copper indium gallium telluride Cu2InGaTe4 (No. 82), free holes by HSE06 + SOC => max. power factor/τ (T = 300 K) 5.0 ×10¹⁰ W/(m K² s), max. power factor/τ (T = 600 K) 15 ×10¹⁰ W/(m K² s), max. power factor/τ (T = 900 K) 32 ×10¹⁰ W/(m K² s)
intermetallic MoRu3 (No. 194) by r2SCAN => V/N 14 Å^3/atom
Pt3Sn2Ge2 (C2/m) by r2SCAN => ρ × λ (worst axis) 24.3 ×10⁻¹⁶ Ω m²
Ge2As2O7 (No. 2) by r2SCAN => convex hull distance ΔE_hull 76 meV/atom, atomisation energy per atom 4.53 eV atom⁻¹, mass density 3.81 g/cc
Ca2NiCu (R3m) by r2SCAN+rVV10 => principal component of the electric field gradient at the nickel site 1.82 ×10²¹ V/m², electric field gradient asymmetry η at the nickel nucleus 0.00, Ni quadrupolar coupling magnitude 7.11 MHz, highest Ni NQR frequency 3.56 MHz, principal component of the electric field gradient at the copper site 3.56 ×10²¹ V/m², electric field gradient asymmetry η at the copper nucleus 0.00
molybdenum rhenium nitride Mo2Re2N (No. 166) by r2SCAN+rVV10 => formation enthalpy -0.2 eV atom⁻¹
strontium nickel fluoride SrNiF5 (No. 14) by HSE06 => magnitude of the largest Ni magnetic moment within atomic spheres 0.86 μ_B
intermetallic LaRhCuAl5 (No. 44) by r2SCAN => principal component of the electric field gradient at the copper site 1.13 ×10²¹ V/m², electric field gradient asymmetry η at the copper nucleus 0.81, Cu quadrupolar coupling magnitude 6.02 MHz, highest Cu NQR frequency 3.32 MHz
hexagonal C(0001)/rhombohedral Bi(0001) stack by r2SCAN+rVV10 => work per unit area to separate the interface into two free surfaces 0.273 J/m², smallest cross-interface atomic separation 3.52 Å, V_CPD 0.394 eV
vertical InSe/BiTeBr heterostructure of monolayers by HSE06 with r2SCAN's spin-orbit shift => calculated band gap of the bottom layer 1.41 eV, calculated band gap of the top layer 2.39 eV
MgHgSeS (P3m1), temperature: 900, carriers: holes, doping: 19 by r2SCAN's bands with HSE06's correction to the gap (with spin-orbit coupling) => calculated band gap with SOC 1.48 eV
Ba8SrMg2 (C2/m) by r2SCAN => mass density 3.33 g/cc